Compound, Symmetry, Case, Theory, Calculated energy band gap [eV], experiment
rutile tin(IV) oxide, P42/mnm, -, RS-DDH, 3.21, "band gap = 3.7 eV (rutile, 0 K)"
Mg3HgTe4, P-43m, "+3% strain along [001], no Poisson relaxation", HSE06 hybrid DFT, 1.85, -